Formula; Symmetry; Theory; Result
B11 CuTi; -; PBE; cell volume (Z = 2) 57.80 Å³
Si6C5Ge; P3m1; LDA; cell volume V (Z = 1) 143.6 Å³
Cu2HgSiS2Se2; Fmm2; PET-OMat-S+D3(BJ) (machine-learned potential); conventional cell volume (32 atoms) 656.0 Å³
In2Al5As6P; R3m; PBEsol; unit cell volume (hexagonal axes, 42 atoms) 1007 Å³
B1 BaS; -; r2SCAN+D3(BJ); "cell volume 263.5 Å³; number of atoms in the cell 8"
AlNiLa2Sr2O8; Cmmm; r2SCAN+U; "volume of the unit cell (Z = 2) 360.4 Å³; volume per atom 12.87 Å³"
In2AsBi; I-42d; SevenNet-0 (machine-learned potential); "cell volume V (16 atoms) 553.6 Å³; volume per atom 34.60 Å³"
Sn3Zr2S5Se5; P3m1; LDA; volume of the conventional unit cell (15 atoms) 345.9 Å³